At the DFT-r2SCAN level, Rb$_2$NaInI$_4$ [P2/m] shows a cell volume per atom of 44.4 Å3/atom.